Calculated properties

## Mg4Ir3Cu in I4/mmm
DFT-r2SCAN results
energy above the convex hull: 56 meV per atom
energy of cohesion: 4.30 eV per atom
DOS at the Fermi level: 0.42 per eV per atom
unrenormalised electronic heat capacity coefficient: 7.92 mJ/(mol K²)
theoretical density: 10.36 g/cc
formation energy with SOC: -0.268 eV per atom

## Sc4IrZn2Al in R-3m
DFT-r2SCAN results
energy above the convex hull: 6 meV per atom
energy of cohesion: 4.36 eV per atom
DOS at the Fermi level: 0.53 per eV per atom
unrenormalised electronic heat capacity coefficient: 10.08 mJ/(mol K²)
theoretical density: 6.07 g/cc
formation energy with SOC: -0.638 eV per atom

## BaSr₂Pt₂ in P4/mbm
DFT-r2SCAN results
energy above the convex hull: 70 meV per atom
energy of cohesion: 4.13 eV per atom
DOS at the Fermi level: 0.19 per eV per atom
unrenormalised electronic heat capacity coefficient: 2.25 mJ/(mol K²)
theoretical density: 7.77 g/cc
formation energy with SOC: -0.681 eV per atom

## PuTa₄S₈ in C2/m
DFT-r2SCAN results
energy above the convex hull: 58 meV per atom
energy of cohesion: 5.88 eV per atom
DOS at the Fermi level: 0.21 per eV per atom
unrenormalised electronic heat capacity coefficient: 6.6 mJ/(mol K²)
theoretical density: 7.35 g/cc
formation energy with SOC: -1.347 eV per atom

## LaScZrIr₂ in I4̄m2
DFT-r2SCAN results
energy above the convex hull: 49 meV per atom
energy of cohesion: 6.43 eV per atom
DOS at the Fermi level: 0.80 per eV per atom
unrenormalised electronic heat capacity coefficient: 9.40 mJ/(mol K²)
theoretical density: 9.76 g/cc
formation energy with SOC: -0.855 eV per atom

## CaMgAg₂Sb₂ in Pm
DFT-r2SCAN results
energy above the convex hull: 76 meV per atom
energy of cohesion: 2.93 eV per atom
DOS at the Fermi level: 0.03 per eV per atom
unrenormalised electronic heat capacity coefficient: 0.48 mJ/(mol K²)
theoretical density: 5.89 g/cc
formation energy with SOC: -0.498 eV per atom

## La₂CuGa in P4/mmm
DFT-r2SCAN results
energy above the convex hull: 76 meV per atom
energy of cohesion: 4.01 eV per atom
DOS at the Fermi level: 0.79 per eV per atom
unrenormalised electronic heat capacity coefficient: 7.40 mJ/(mol K²)
theoretical density: 6.68 g/cc

## Ca2Pt6Sb in C2/m
DFT-r2SCAN results
energy above the convex hull: 46 meV per atom
energy of cohesion: 5.30 eV per atom
DOS at the Fermi level: 0.50 per eV per atom
unrenormalised electronic heat capacity coefficient: 10.62 mJ/(mol K²)
theoretical density: 13.32 g/cc
formation energy with SOC: -0.721 eV per atom